compound, symmetry, system, experiment, functional, remark, result
ZrCu₂Zn, F-43m, -, -, r2SCAN, -, permittivity at 633 nm (ε1) -1.3; permittivity at 633 nm (ε2) 14
BaHfSi₃O₉, P-6c2, aluminum dopant on a silicon site, -, HSE06, further charges may be stable, transition level above valence band (0/-1) 0.99 eV; transition level below conduction band (0/-1) 5.49 eV
La₂Pd₄ZnGa₃, P-4m2, -, -, r2SCAN, -, formation energy -0.83 eV per atom
TlAlO₂(OH)₂, Pc, -, -, r²SCAN+rVV10, -, formation energy -1.65 eV per atom
TiMo₇, P4/mmm, -, -, r2SCAN, -, permittivity at 633 nm (ε1) -4.3; permittivity at 633 nm (ε2) 31
Rb2Li4PSb, Pmm2, -, -, PET-MAD-S 1.6 (machine-learned potential), -, lowest optical phonon at the zone centre (negative if imaginary) 46.22 cm⁻¹
Mn₄Se₃S, P-43m, -, -, SevenNet-0 (machine-learned potential), not the ground state, formation energy -0.40 eV per atom
Ti6SnN3, P63/mmc, -, -, r2SCAN, -, density 5.68 g/cm³; energy above competing phases 56 meV/atom; cohesive energy 5.89 eV/atom; states at Fermi level 0.72 per eV per atom
CsMnZr₆I₁₄, Cmce, -, -, r²SCAN+rVV10, -, quadrupole coupling size (Mn) 8.42 MHz; highest NQR line (Mn) 2.52 MHz
4H-carborundum, -, "molybdenum dopant on a carbon site, site 2b at 1/3 2/3 0.44", -, r²SCAN with HSE06 band edges, further charges may be stable, emission width at 300 K (hole capture at charge 0) 0.35 eV
HfTaCr, Imma, -, -, r2SCAN, -, mean spins with what they induce (Cr) 1.23 μB
BaReO4, I41/a, -, -, r2SCAN, -, calculated least direct gap 0.89 eV; calculated band gap with spin-orbit coupling 0.82 eV
HfCuAs₂, P4/nmm, -, -, r2SCAN, -, permittivity at 633 nm (ε1) 3.5; permittivity at 633 nm (ε2) 20
rock-salt niobium(IV) carbide, -, -, "C44 150 GPa (rock salt, single crystal)", PBE0, -, elastic constant C33 755 GPa; elastic constant C44 194 GPa; elastic constant C66 194 GPa
SmCuPb, P6₃mc, -, -, r2SCAN, -, formation energy -0.53 eV per atom
SnGe₂, I4₁/amd, "arsenic dopant on a tin site, 1 in 10", -, r²SCAN+rVV10, -, substitution energy 0.38 eV
Y3Ni3Ga, Cmcm, -, -, r2SCAN, -, absorption of a small sphere in water (400 to 700 nm) 19 μm²/μm³; absorption of a small sphere in water (700 to 1350 nm) 5.6 μm²/μm³
BaScBi2, C2/m, -, -, r²SCAN+rVV10, -, nearest neighbours (Sc–Bi) 2.93 Å; nearest neighbours (Ba–Bi) 3.44 Å
BaSr3Ca8, Cm, -, -, r2SCAN, -, field gradient's asymmetry (Ba) 1
TiMo₅Ge₂, P-4m2, -, -, r2SCAN, -, lattice constant a 4.958 Å; lattice constant c 4.889 Å; density 9.299 g/cm³; mean distance to the nearest neighbour 2.528 Å
Ac2O3, P-3m1, -, -, r2SCAN, -, "electronic permittivity 4.19; lowest optical vibration at Γ 80 cm⁻¹; highest vibration at Γ, with the longitudinal shift 520 cm⁻¹"
tetragonal Pt₃Al, P4/mbm, -, -, PBEsol, -, calculated band gap 0.00 eV
La₄Zn₄Al₃In, Pm, -0.75% uniaxial strain along [100], -, r2SCAN, -, lattice constant a 7.693 Å; lattice constant b 4.702 Å; lattice constant c 7.830 Å; density 5.939 g/cm³; mean distance to the nearest neighbour 2.846 Å; shortest distance from In to its first shell of neighbours 2.740 Å
NiPt₃Si₈, Pm-3m, +2.4% biaxial strain in the (110) plane, -, AM05, -, "density of states within about 0.4 eV of the Fermi level 0.339 states/eV per atom; mean in-plane stress, positive in tension 4.232 GPa"